Simulation summary

CsVF3 (space group Pm-3m) by r2SCAN meta-GGA → volume of the conventional unit cell (5 atoms) 78.00 Å³, volume per atom 15.60 Å³
AgAl4 (space group R-3m) by DFT (PBEsol) → conventional cell volume (hexagonal axes) 243.4 Å³, number of formula units Z 3
Li5Nb8O16 (space group P-3m1) by r2SCAN meta-GGA → unit cell volume 312.3 Å³, number of formula units Z 1
Sr4V2O4(Se2O5)(SeO3)4 (space group Fdd2) by r2SCAN+D4 → unit cell volume (Z = 8) 3876 Å³, volume per atom 14.68 Å³
Sc5Fe (space group P-1) by HSE06 hybrid DFT → volume of the conventional unit cell (6 atoms) 131.0 Å³
ErFeC (space group P4_2/mmc) by r2SCAN meta-GGA → unit cell volume (Z = 2) 92.40 Å³, volume per atom 15.40 Å³
Ti2RuZn (space group P4/mmm) by DFT (PBEsol) → unit cell volume 58.13 Å³, number of atoms in the cell 4, volume per atom 14.53 Å³
CaSO (space group Imm2) by DFT (PBEsol) → cell volume V (Z = 2) 106.1 Å³, volume per atom 17.69 Å³
Y2TeSeS (space group C2/m) by r2SCAN+rVV10 → unit cell volume (Z = 4) 575.8 Å³
HgS (space group R3m) by HSE06 hybrid DFT → volume of the unit cell (hexagonal axes) 469.6 Å³, number of atoms in the cell 18, volume per atom 26.09 Å³
MgK2ZnH4F2 (space group I4/mmm) by r2SCAN meta-GGA → unit-cell volume 249.5 Å³, number of formula units Z 2
Cs2La9S9 (space group I4/mmm) by r2SCAN meta-GGA → conventional cell volume (40 atoms) 1246 Å³
CuAlSe2 (copper aluminium diselenide) (space group Amm2) by DFT-LDA → cell volume (Z = 2) 155.3 Å³
Cu2Al (space group P4/nmm) by r2SCAN+SOC → cell volume V 79.66 Å³, number of atoms in the cell 6, volume per atom 13.28 Å³
Mo3Te5 (space group P-1) by r2SCAN+rVV10 → unit cell volume (80 atoms) 2050 Å³
Fe4O(BO3)3 (space group P3) by r2SCAN+U → volume of the conventional unit cell 198.4 Å³, number of atoms in the cell 17
GaSn3I5Cl4 (space group P-3) by r2SCAN meta-GGA → unit cell volume 1017 Å³, number of formula units Z 2, volume per atom 39.10 Å³
LaCrMoO6 (space group C2/c) by r2SCAN+U → unit cell volume 456.8 Å³, number of formula units Z 4
InGa3N4 (space group P-4m2) by r2SCAN meta-GGA → unit-cell volume (8 atoms) 99.04 Å³, volume per atom 12.38 Å³
MnSc8In22TcS48 (space group R3) by r2SCAN meta-GGA → volume of the conventional unit cell (hexagonal axes, Z = 3) 5239 Å³, volume per atom 21.83 Å³
Ca(ClO4)2 (calcium perchlorate) (space group P-1) by r2SCAN meta-GGA → cell volume V 326.0 Å³, number of formula units Z 2
AgTi3Se6 (space group P-31m) by HSEsol → cell volume 215.4 Å³, number of formula units Z 1, volume per atom 21.54 Å³
In2SnTeO8 (space group Cmmm) by HSE06 hybrid DFT → unit cell volume 296.0 Å³, number of formula units Z 2, volume per atom 12.33 Å³
DyTiNbO6 (space group P2_1/c) by r2SCAN meta-GGA → unit cell volume 421.9 Å³, number of formula units Z 4, volume per atom 11.72 Å³